DFT results

Formula & Space group & System & Theory & Remark & Result \\
\hline
AgY2Ge2 & #12 & - & DFT-r2SCAN & - & product of resistivity and electron mean free path along the least favourable axis 38.8 ×10⁻¹⁶ Ω m²; transport spin polarization 18 % \\
VP2 & #12 & - & DFT-HSE06 & doubtful: it includes the strain energy of another functional's geometry & E_form -0.74 eV per atom \\
Sn4MoTi & #140 & - & DFT-r2SCAN & - & B0 105 GPa \\
ScNiSb2 & P4/nmm & - & DFT-r2SCAN & - & shortest Ni–Sb distance 2.51 Å; nearest-neighbour Sb–Sb distance 3.01 Å; shortest Sc–Ni distance 3.02 Å \\
C10H14CoN8O2 & #12 & - & r2SCAN+rVV10 & - & mean atoms-in-molecules (AIM) basin volume for Co 8.8 Å^3; mean atoms-in-molecules (AIM) basin volume for C 8.1 Å^3; mean atoms-in-molecules (AIM) basin volume for O 15.7 Å^3; mean atoms-in-molecules (AIM) basin volume for N 16.4 Å^3; mean atoms-in-molecules (AIM) basin volume for H 6.5 Å^3 \\
AlCaSr2N3 & #123 & - & BEEF-vdW & - & atomic volume 19.0 Å^3/atom \\
TlCr2Te4 & R-3m & - & r2SCAN+rVV10 & - & net magnetization 0.00 μB per atom \\
GeF4 & #139 & - & r2SCAN+SOC & - & electronic band gap at the r2SCAN+SOC level 4.90 eV \\
ZnNiAlO4 & C2/c & - & r2SCAN+U & - & rms displacement of Al along the a axis at 298 K 0.060 Å; rms vibrational amplitude of Al in the b direction at 298 K 0.060 Å; u_rms,∥c(Al, 298 K) 0.058 Å; rms displacement of O along the a axis at 298 K 0.065 Å; rms vibrational amplitude of O in the b direction at 298 K 0.065 Å; u_rms,∥c(O, 298 K) 0.065 Å \\
Ga6Mg23 & #225 & - & DFT-r2SCAN & - & Im ε_inter at ħω = 3 eV 7.1; Im ε_inter at ħω = 5 eV 1.5 \\
PtRhNbTa & #47 & - & DFT-r2SCAN & - & Vzz(Nb) -0.78 ×10²¹ V/m² \\
NpFe2Li2O6 & #12 & 237Np Mössbauer spectroscopy & DFT-r2SCAN & - & isomer shift (IS) at the Np site relative to NpAl2 -54 mm/s \\
CuMnCr10 & #12 & - & DFT-PBEsol & - & net magnetization 0.07 μB per atom \\
Ag4BaTe3 & #123 & (1 0 1) slab & r2SCAN+rVV10 & - & surface energy σ 0.47 J/m² \\
Ir7Ho4Ge6 & #229 & - & DFT-r2SCAN & - & Ge quadrupolar asymmetry parameter ηQ 0.00 \\
zinc-blende ZnS & #216 & Li dopant on a Zn site, in the growth that favours it most & r2SCAN with HSE06 band edges & further charges may be stable & formation energy in the +1 charge state with the Fermi level at the valence band maximum 1.32 eV; formation energy in the 0 charge state with the Fermi level at the valence band maximum 1.27 eV; formation energy in the -1 charge state with the Fermi level at the valence band maximum 1.54 eV \\
RbKPtH2 & R3m & - & DFT-PBEsol & - & B0 15 GPa \\
GaAl2P3 & P3m1 & B substituting for Ga (site 2 of 2), 1 in 8 & r2SCAN+D3(BJ) & - & ΔE_sub 1.56 eV \\
Li2CeN2(10-11) covered by BaSe(100) & - & - & r2SCAN+rVV10 with HSE06 band edges & - & hole barrier from the film into the substrate -0.77 eV; electron barrier from the substrate into the film -0.79 eV \\
SnZnAg2O4 & #10 & temperature: 300, grain: 50 & DFT-r2SCAN & - & phonon thermal conductivity κph in the direction where it is highest, from the Boltzmann equation with r2SCAN at 300 K 16.85 W/(m·K); direction-averaged phonon thermal conductivity of the isotopically pure crystal at 300 K from the Boltzmann transport equation with r2SCAN 10.19 W/(m·K); Γ_4ph/Γ_total of heat-carrying phonons at 300 K (r2SCAN, BTE) 19.2 %; phonon MFP at 50% of cumulative κL at 300 K from the Boltzmann transport equation with r2SCAN 64.8 nm; aa component of the lattice thermal conductivity tensor at 300 K (BTE with r2SCAN force constants) 5.73 W/(m·K); b-axis lattice thermal conductivity at 300 K from the Boltzmann transport equation with r2SCAN 7.64 W/(m·K) \\
ZnIr2Ni & #8 & - & DFT-r2SCAN & - & total DOS at the Fermi energy calculated with SOC 0.65 per eV per atom; cohesive energy per atom with spin-orbit coupling (SOC) 4.80 eV per atom \\
Ni(111)/Cu2GeTe3(101) stack & - & - & r2SCAN+rVV10 & - & work per unit area to separate the interface into two free surfaces 2.07 J/m²; d_min (film–substrate) 2.30 Å; Φ(film) − Φ(substrate) 0.425 eV \\
SnMgSc4C2 & #187 & - & DFT-r2SCAN & - & Sc 3d partial density of states at the Fermi level per eV per Sc atom 0.51; Sn 5s partial density of states at the Fermi level per eV per Sn atom 0.030; Sn 5p partial density of states at the Fermi level per eV per Sn atom 0.29; C 2p partial density of states at the Fermi level per eV per C atom 0.029 \\
BeSr2O3 & #64 & - & DFT-r2SCAN & - & r²SCAN energy gap without spin-orbit interaction 4.50 eV \\
GaIn3Te2S2 & #22 & at 4.5 GPa & WC & doubtful: the k-mesh, or the interpolation on it, may be too coarse & atomic volume 23.9 Å^3/atom \\
AgY2Si3 & #69 & - & DFT-r2SCAN & - & average interband ε₂ between 800 and 2500 nm 24 \\
NiPd5 & P4/mmm & (100) surface, ending in half a plane of NiPd2 over 3 Pd & DFT-r2SCAN & - & surface energy σ 1.82 J/m² \\
YLiSe2 & #141 & - & r2SCAN+D3(BJ)-ATM & - & calculated energy band gap 1.97 eV \\
La3Si3Cl2 & C2/m & - & r2SCAN+SOC & The undoped crystal's own electrons and holes change the coefficient by 10 μV/K or more up to 10²¹ per cm³ at 300 K, up to 10²¹ at 600 K and up to 10²¹ at 900 K, and the second set's often at heavier doping and lower temperature too. Those values, of which some even have their sign reversed, hang on the overlap, and on giving electrons and holes the same relaxation time. r2SCAN can close a real gap. HSE06 gives these bands no gap & smallest eigenvalue of the σ/τ tensor at zero doping and 300 K 7.7 ×10¹⁸ per Ω m s; smallest eigenvalue of the σ/τ tensor at zero doping and 600 K 6.9 ×10¹⁸ per Ω m s; smallest eigenvalue of the σ/τ tensor at zero doping and 900 K 6.4 ×10¹⁸ per Ω m s \\
SmRu2Ge2 & I4/mmm & - & DFT-r2SCAN & - & Im ε_inter at ħω = 0.5 eV 32; Im ε_inter at ħω = 0.75 eV 31; Im ε_inter at ħω = 1 eV 16; Im ε_inter at ħω = 1.25 eV 12; Im ε_inter at ħω = 1.5 eV 11; Im ε_inter at ħω = 2 eV 16 \\
CuInF5 & C2/c & - & DFT-r2SCAN & - & E_hull 33 meV atom⁻¹; cohesive energy per atom 3.88 eV per atom; volumetric mass density 4.86 g/cm^3 \\
IrP3(110) covered by HfGeTe4(010) & - & - & r2SCAN+rVV10 with HSE06 band edges & - & hole barrier from the film into the substrate -0.44 eV; electron barrier from the substrate into the film -0.49 eV \\